DFT results

Compound  Symmetry  Functional  Calculated direct band gap [eV]  Calculated fundamental gap including spin–orbit effects [eV]
Rb<sub>2</sub>NaZrOF<sub>5</sub>  #107  HSE  6.93  6.91